Computed values

Task: estimate the r2SCAN result for Ta$_4$FeGe (P4/nbm).
Answer: maximum atomic magnetic moment μ$_{max}$ 1.73 Bohr magnetons, saturation magnetization 0.00 T, absolute value of the spin polarization at E$_F$ 0.00 % and energy of the lowest non-ferromagnetic order relative to the ferromagnetic state -11 meV per magnetic atom

When LaFeO3 (Pnma) is measured, the saturation moment per atom is 0.0088 μB (orthorhombic perovskite, single crystal, in a saturating field, weak ferromagnetic moment of canted antiferromagnet, bulk).
Q: What does r²SCAN+U give for orthorhombic LaFeO3 (Pnma)?
A: The magnetization M is 0.0 μ_B/atom.